| Compound | Symmetry | System | Theory | Result |
|---|---|---|---|---|
| Zn2LiKO3 | P42/mnm | - | r²SCAN | electron effective mass in the ab plane 0.38 mₑ; c-axis electron effective mass 0.34 mₑ |
| ordered SrTe0.75Se0.25(121) slab | P2/c | Sr4Te3Se termination above Sr4Te3Se, from the bulk band edges | r2SCAN+rVV10 | surface electron affinity (EA) 2.53 eV |